r2SCAN+U gives nickel orthotitanate (Ni<sub>2</sub>TiO<sub>4</sub>) (Cmmm) a ρ<sub>calc</sub> of 5.17 g/cm³.